trigonal Mg₅ZnTe₆ (P3̄1m, #162), uniaxial [0001] strain of +1% / SG4 (remark: without LO-TO splitting) / highest optical phonon frequency at Γ 288 1/cm
cubic NbMn₄In (F4̄3m, #216) / MS-B86bl (remark: doubtful) / formation energy 0.06 eV per atom
rhombohedral ordered Cd₀.₂Hg₀.₄Zn₀.₄Te (R3m, #160) / PET-OMat-S (machine-learned potential) / lowest ω_opt(Γ) (< 0 if imaginary) 18.35 1/cm / average κ_L at 300 K 1.359 W/m·K / κ_ph(300 K) perpendicular to the c axis 1.576 W/m·K / κ_L along the c axis at 300 K 0.925 W/m·K / orientation-averaged phonon thermal conductivity at 300 K for isotopically pure material 1.368 W/m·K
Rb3LiCe2O6 (C2/m) / r2SCAN+SOC / spin splitting of the valence band 0.00 meV / coefficient α of the SOC-induced valence-band spin splitting 0.00 eV Å / conduction-band spin splitting Δ_c 0.00 meV / k-linear conduction-band spin-splitting coefficient 0.00 eV Å
CuBe2GaSe4 (I-42m), (101) surface, ending in half a plane of Cu over Se / r²SCAN / perpendicular relaxation of the outermost copper atoms away from the slab's central plane -0.71 Å
tetragonal NaCaHCl₂ (P4/nmm, #129) / r²SCAN / hull distance 20 meV/atom / atomisation energy per atom 3.49 eV per atom / crystallographic density D_x 2.35 g/cm³
orthorhombic VSi₂ (Fddd, #70), -0.5% isotropic strain within the (100) plane / GGA-PBEsol / lowest ω_opt(Γ) (< 0 if imaginary) 201.3 1/cm
monoclinic ordered In₀.₁₂₅Al₀.₈₇₅N (Cm, #8) / GW (G0W0 from r2SCAN) / calculated bandgap energy 5.12 eV